DFT results

Within r²SCAN+rVV10, La6OsI10 [P-1, no. 2] is found to have a CB1–CB2 separation of 0.25 eV.
Li2NdDyO2Se2 [P4mm, no. 99] was studied in DFT-r2SCAN, where its CB1–CB2 separation equals 0.24 eV, its effective mass of holes equals 0.76 m0, its effective hole mass for density of states calculations equals 3.8 m0 and its effective valence band density of states (300 K) equals 1.9e+20 per cm³.